Q: What does DFT-r2SCAN give for Ag2MnTe2 (Cc)?
A: The unit cell volume (20 atoms) is 539.4 Å³.